GGA-PBEsol gives Zn<sub>5</sub>AgCo<sub>4</sub> (C222<sub>1</sub>) a unit cell volume of 498.4 Å³ and a number of formula units Z of 4.